DFT results

r2SCAN gives bismuth zinc titanate (Bi<sub>2</sub>ZnTiO<sub>6</sub>) (I4mm) a hull distance of 50 meV/atom, a cohesive energy (E<sub>coh</sub>) of 4.72 eV atom⁻¹, a crystal density of 7.82 g/cc and a spin-orbit-corrected formation energy per atom of -1.848 eV atom⁻¹.

r²SCAN+rVV10 gives C<sub>16</sub>H<sub>10</sub>F<sub>4</sub>O<sub>2</sub>S<sub>2</sub> (C2/c) a hull distance of 312 meV/atom, a cohesive energy (E<sub>coh</sub>) of 5.08 eV atom⁻¹ and a crystal density of 1.68 g/cc.